Simulation summary

Calculations on monoclinic BiFeO$_{3}$ (C2/m) with r²SCAN+U yield a formation energy of -1.52 eV/atom.
With DFT-r2SCAN, we obtain for monoclinic Ni$_{3}$Cu$_{3}$Te (C2/m) a formation energy of -0.03 eV/atom.
With r²SCAN+rVV10, we obtain for Eu2Ge2Se5 (P21/c) a formation energy of -1.22 eV/atom.
With DFT-r2SCAN, we obtain for rhombohedral PdRhSe$_{3}$ (R-3) a formation energy of -0.39 eV/atom.
Calculations on tetragonal Ca$_{2}$CrO$_{4}$ (I4/mmm) (spins ferromagnetic) with MS1 yield a formation energy of -2.68 eV/atom.
With vdW-DF3-opt1, we obtain for monoclinic Ge$_{4}$SSe$_{2}$Te (P2/m) a formation energy of -0.21 eV/atom.
As measured, Mg2Sn (Fm-3m) has a formation enthalpy of -76.57 kJ/mol (antifluorite, 300 K). Calculations on antifluorite Mg$_{2}$Sn (Fm-3m) with r²SCAN+rVV10 yield a formation energy of -0.26 eV/atom.
Calculations on rhombohedral TlTeO$_{4}$ (R-3m) with r²SCAN+rVV10 yield a formation energy of -0.95 eV/atom.
With DFT-r2SCAN, we obtain for orthorhombic CaMg$_{5}$Ag$_{2}$ (Immm) a formation energy of -0.13 eV/atom.
Calculations on monoclinic SnSi$_{2}$O$_{5}$ (C2) with r²SCAN+rVV10 yield a formation energy of -2.63 eV/atom.
With DFT-r2SCAN, we obtain for monoclinic Mn$_{3}$Co$_{2}$Ge$_{5}$ (C2/m) a formation energy of -0.07 eV/atom.
Calculations on Y5Co2Ge (I4/mcm) with DFT-r2SCAN yield a formation energy of -0.32 eV/atom.
Calculations on LaMgGa3 (Cmcm) with DFT-r2SCAN yield a formation energy of -0.56 eV/atom.
With SCAN, we obtain for tetragonal CdYSn$_{2}$ (P4/mmm) a formation energy of -0.52 eV/atom.
Calculations on trigonal CuMn$_{2}$O$_{6}$ (P-31m) with r²SCAN+U yield a formation energy of -1.25 eV/atom.
Calculations on tetragonal Tm$_{4}$Si$_{2}$O$_{7}$S$_{3}$ (I4$_{1}$/amd) with DFT-HSE06 yield a formation energy of -3.03 eV/atom.